First-principles data

Crystal, Symmetry, Theory, Calculated absorption onset relative to the band gap [eV], Energy at which direct absorption first reaches 10 per micrometre [eV], Direct-transition absorption coefficient α(589 nm) [per μm], "Ideal solar cell efficiency η (thickness L = 0.5 μm, direct absorption) [%]"
MgHgSe2, #115, r²SCAN+rVV10 shifted to the HSE06 gap, 0.04, 2.82, 5.6, 30.0